Calculated properties

compound & symmetry & theory & remark & result \\
\hline
Ni2Fe2Co3 & Cm & SevenNet-l3i5 (machine-learned potential) & - & conventional cell volume 156.9 Å³; number of atoms in the cell 14; volume per atom 11.21 Å³ \\
Hf5ZrRh4Cu2 & I4/mmm & DFT (PBEsol) & - & unit-cell volume 402.6 Å³; number of atoms in the cell 24 \\
Sn2GeSi & R3m & DFT (PBEsol) & - & volume of the conventional unit cell (hexagonal axes) 332.9 Å³; number of atoms in the cell 12 \\
tetragonal PbTiO3 & - & SCAN & doubtful: it relaxed to a cell whose proportions differ from the given one's by over 8% & volume of the unit cell 63.71 Å³; number of formula units Z 1 \\
TlMgBiI6 & P312 & MACE-MPA-0 (machine-learned potential) & - & cell volume V 418.0 Å³; number of formula units Z 1 \\
D022 NbAl3 & I4/mmm & PET-OMAD-S (machine-learned potential) & - & cell volume V 125.2 Å³; number of formula units Z 2; volume per atom 15.66 Å³ \\
Zr12Sn2WTcO32 & Fmm2 & r2SCAN meta-GGA & - & conventional cell volume 2154 Å³; number of formula units Z 4 \\
MgZnO2 & P4/mmm & vdW-DF-cx & - & unit cell volume 39.08 Å³; number of formula units Z 1; volume per atom 9.770 Å³ \\
WIr2 & Cmcm & r2SCAN meta-GGA & - & cell volume 175.6 Å³; number of formula units Z 4 \\
Rb2LaLuO4 & P2/m & r2SCAN meta-GGA & - & volume of the conventional unit cell (8 atoms) 144.3 Å³ \\
B3N2P & I-4m2 & DFT (PBEsol) & - & volume of the unit cell 91.21 Å³; number of atoms in the cell 12 \\
Rb2TeO2F4 & I4/m & r2SCAN meta-GGA & doubtful: two programs disagree under PBEsol & volume of the conventional unit cell (18 atoms) 340.8 Å³; volume per atom 18.93 Å³ \\
In2BiAs & I-42d & HSE06+D3 & - & cell volume 504.5 Å³; number of atoms in the cell 16; volume per atom 31.53 Å³ \\
ScInAl2N4 & Cmmm & r2SCAN meta-GGA & - & unit cell volume (16 atoms) 166.4 Å³ \\
Au8Al & I4/mmm & SevenNet-l3i5 (machine-learned potential) & - & unit cell volume 319.3 Å³; number of formula units Z 2; volume per atom 17.74 Å³ \\
InGa2 & I4/mmm & DFT (PBEsol) & - & unit-cell volume 122.1 Å³; number of formula units Z 2; volume per atom 20.34 Å³ \\